First-principles data

HSE gives CdTiN2 in Pna21 a calculated band gap of 3.1 eV. HSE predicts that Al₂TiI₆Br₂ in No. 12 has a calculated band gap of 3.0 eV. WC predicts that VCu₃ in No. 221 has a calculated band gap of 0.0 eV. r²SCAN+U predicts that Rb2U(PO4)2 in P-3 has a calculated band gap of 2.0 eV.